{"formula": "RbPbBi", "sg": "#186", "case": "+3% biaxial strain in the (11-20) plane, other dimensions held", "xc": "HSE06", "computed min. direct gap [eV]": 0.529, "energy relative to the unstrained structure [meV atom⁻¹]": 8.738, "mean in-plane normal stress in the tension-positive convention [GPa]": 1.042}
{"formula": "C16H20CoN14S2(101) surface", "sg": "#2", "case": "outermost layer S, subsurface H, a half layer of H4N2, 2 C, C2HN and H", "xc": "r2SCAN+rVV10", "mean in-plane tensile surface stress [N/m]": 0.0}
{"formula": "C6H12N2O4", "sg": "P-1", "xc": "HSE06+BSE", "binding energy of the first direct exciton [eV]": 2.861, "optical gap (lowest bright exciton) [eV]": 3.932, "E_onset (α = 10 μm⁻¹) [eV]": 3.921}
{"formula": "Ho2Zn(SO4)2(TeO3)2", "sg": "P-1", "case": "(010) surface, ending in O over O and OTe, from the bulk band edges", "xc": "r²SCAN", "remark": "4f levels left out", "conduction band minimum below the vacuum level [eV]": 2.93}
{"formula": "SrAlRuO6", "sg": "#149", "xc": "r²SCAN", "mean Ru spin magnetic moment including the spin polarization it induces [μ_B]": 1}
{"formula": "CaCd2P2", "sg": "#164", "xc": "r²SCAN", "V_zz at the Ca nucleus [×10²¹ V/m²]": 0.46, "asymmetry parameter η of the Ca EFG tensor": 0.00, "Ca quadrupolar coupling constant C_Q (absolute value) [MHz]": 0.455, "highest Ca NQR frequency [MHz]": 0.098, "V_zz at the Cd nucleus [×10²¹ V/m²]": 3.95, "asymmetry parameter η of the Cd EFG tensor": 0.00}
{"formula": "Y3Rh2PtSn3", "sg": "#189", "case": "119Sn Mössbauer spectrum", "xc": "r²SCAN", "δ_IS (Sn, rel. to CaSnO3 or SnO2) [mm/s]": 1.68, "quadrupolar splitting for Sn [mm/s]": 1.03, "V_zz at the Sn nucleus [×10²¹ V/m²]": -12.4, "asymmetry parameter η of the Sn EFG tensor": 0.01}
{"formula": "Tl4PbCdO8", "sg": "#160", "xc": "r²SCAN", "computed energy band gap [eV]": 0.00}